tetragonal AgCuCdSiSe₄ in I4̄ by AMSET without the carriers' screening of phonons (r2SCAN's bands fitted to HSE06's, with spin-orbit coupling) → mobility of electrons at 600 K by AMSET 173 cm²/(V s), peak power factor with electrons at 600 K by AMSET 5.2 μW/(cm K²), Seebeck coefficient with 10¹⁹ electrons per cm³ at 600 K by AMSET -159 μV/K, peak figure of merit with electrons at 600 K for an assumed lattice 0.26, mobility of electrons at 600 K by AMSET along the second-best axis 174 cm²/(V s), rate at which polar phonons scatter electrons in the pure crystal at 600 K 60.4 per ps
Ag2CuTaTe4 in P-42m, temperature: 600, bands: hse06, carriers: electrons, doping: 19 by AMSET without the carriers' screening of phonons (r2SCAN's bands fitted to HSE06's, with spin-orbit coupling) → mobility of electrons at 600 K by AMSET 14 cm²/(V s), mobility of electrons at 600 K by AMSET along the second-best axis 13 cm²/(V s), share of polar phonons in the pure crystal's scattering of electrons at 600 K 76 %, rate at which polar phonons scatter electrons in the pure crystal at 600 K 61.6 per ps, mobility with 10¹⁹ electrons per cm³ at 600 K by AMSET 10 cm²/(V s), conductivity with 10¹⁹ electrons per cm³ at 600 K by AMSET 16 S/cm
KNaTe in Pnma by AMSET without the carriers' screening of phonons (r2SCAN's bands fitted to HSE06's, with spin-orbit coupling) → mobility of electrons at 600 K by AMSET 23 cm²/(V s), peak power factor with electrons at 600 K by AMSET 1.7 μW/(cm K²), Seebeck coefficient with 10¹⁹ electrons per cm³ at 600 K by AMSET -209 μV/K, peak figure of merit with electrons at 600 K for an assumed lattice 0.09, mobility of electrons at 600 K by AMSET along the second-best axis 23 cm²/(V s), rate at which polar phonons scatter electrons in the pure crystal at 600 K 304.6 per ps